Computed values

* K₂Co₂PtO₆ [C2/m, no. 12]: HSE06 calculated minimum direct energy gap 4.07 eV, calculated Eg (with SOC) 3.92 eV
* SrMg₃SiN₄ [I4₁/a, no. 88]: r2SCANh calculated minimum direct energy gap 4.22 eV